{"formula": "K2FeZrSe4", "sg": "No. 10", "xc": "DFT-r2SCAN", "unit cell volume [Å³]": 204.7, "number of formula units Z": 1, "volume per atom [Å³]": 25.59}
{"formula": "ZrNbAs2", "sg": "No. 187", "xc": "r2SCAN+rVV10", "unit cell volume (8 atoms) [Å³]": 154.1}
{"formula": "MgHgGe2As4", "sg": "No. 82", "xc": "DFT-HSE06", "cell volume (16 atoms) [Å³]": 399.0}
{"formula": "LuBiB15C11N15H26Te3", "sg": "P1", "xc": "r2SCAN+rVV10", "cell volume V (Z = 1) [Å³]": 731.5}
{"formula": "Li2PdBi", "sg": "No. 216", "xc": "DFT-r2SCAN", "unit cell volume (16 atoms) [Å³]": 279.5}
{"formula": "GeSn8C", "sg": "No. 160", "xc": "r2SCAN+rVV10", "volume of the unit cell (hexagonal axes) [Å³]": 891.4, "number of atoms in the cell": 30}
{"formula": "Cu3SiTe3", "sg": "No. 162", "xc": "DFT-r2SCAN", "cell volume (14 atoms) [Å³]": 329.3, "volume per atom [Å³]": 23.52}
{"formula": "ZrTiO4", "sg": "P-4m2", "xc": "DFT-PBE", "unit cell volume [Å³]": 65.13, "number of atoms in the cell": 6}
{"formula": "Na2InAgH4O4", "sg": "No. 121", "xc": "DFT-PBE", "volume of the conventional unit cell [Å³]": 300.2, "number of atoms in the cell": 24}
{"formula": "Ca2PF", "sg": "No. 59", "xc": "MS0", "cell volume (Z = 2) [Å³]": 172.8}
{"formula": "Ti4NbN5", "sg": "No. 71", "xc": "DFT-PBEsol", "cell volume V [Å³]": 191.1, "number of atoms in the cell": 20, "volume per atom [Å³]": 9.555}
{"formula": "B2 AlRu", "sg": "No. 221", "xc": "r2SCAN+SOC", "unit cell volume [Å³]": 26.54, "number of atoms in the cell": 2}
{"formula": "Ti3Si", "sg": "P42/n", "xc": "DFT-r2SCAN", "unit cell volume (Z = 8) [Å³]": 519.6}
{"formula": "D019 Fe3Sn", "sg": "P63/mmc", "xc": "HSE12", "unit cell volume [Å³]": 120.1, "number of formula units Z": 2}
{"formula": "La7Cu16ZnO32", "sg": "No. 1", "xc": "DFT-HSE06", "volume of the conventional unit cell (56 atoms) [Å³]": 660.8}
{"formula": "titanium trihydride", "sg": "No. 225", "xc": "DFT-PBE", "unit cell volume (16 atoms) [Å³]": 89.76}
{"formula": "Cs2TlInI4", "sg": "P2/m", "xc": "PET-OMAD-S (machine-learned potential)", "unit cell volume [Å³]": 376.2, "number of formula units Z": 1}
{"formula": "TiV2CrN4", "sg": "No. 65", "xc": "PET-OMat-S (machine-learned potential)", "unit cell volume (16 atoms) [Å³]": 143.0, "volume per atom [Å³]": 8.936}
{"formula": "BaSrSbVO6", "sg": "F-43m", "xc": "PET-OMat-S (machine-learned potential)", "volume of the conventional unit cell [Å³]": 538.9, "number of formula units Z": 4, "volume per atom [Å³]": 13.47}
{"formula": "hafnium orthosilicate", "sg": "No. 69", "xc": "DFT-PBEsol", "cell volume (48 atoms) [Å³]": 1127, "volume per atom [Å³]": 23.47}
{"formula": "BiAs3O6", "sg": "No. 7", "xc": "DFT-r2SCAN", "volume of the unit cell [Å³]": 323.2, "number of formula units Z": 2, "volume per atom [Å³]": 16.16}
{"formula": "Rb3La3S3Te2Se", "sg": "No. 8", "xc": "DFT-HSE06", "unit-cell volume (24 atoms) [Å³]": 830.2}
{"formula": "Ni3AuC", "sg": "No. 166", "xc": "DFT-r2SCAN", "remark": "doubtful", "cell volume V (hexagonal axes, 15 atoms) [Å³]": 166.4}
{"formula": "Sc2GeO4", "sg": "No. 227", "xc": "BEEF-vdW", "cell volume V (56 atoms) [Å³]": 760.4, "volume per atom [Å³]": 13.58}